Calculated properties

Calculations on titanium molybdenum tantalum silicide (TiMo2TaSi4) (Pmm2) (-1.5% uniaxial strain parallel to [010]) with HISS yield a calculated band gap of 0.00 eV. With HSE06, we obtain for silver copper fluoride (Ag5CuF8) (I-4) a calculated band gap of 1.51 eV. With HSE06, we obtain for TaAgCu2 intermetallic (P4/mmm) a calculated band gap of 0.00 eV. With AM05, we obtain for Mg4TeSe3 (Pm-3m) a calculated band gap of 1.23 eV. Calculations on SiO2 (I-42d) with GW (G₀W₀@r2SCAN) yield a calculated band gap of 9.80 eV. When SiO2 (quartz, P3121) is measured, the band gap is 9.0 eV (approximate). Calculations on Mg5TeSe4 (I-4m2) with HSE06 yield a calculated band gap of 2.80 eV. With HSE06, we obtain for sodium thallium beryllium fluoride (NaTlBe2F6) (C2/c) a calculated band gap of 6.54 eV. With HSE06, we obtain for Cs3KSb2O5 (Cm) a calculated band gap of 3.96 eV.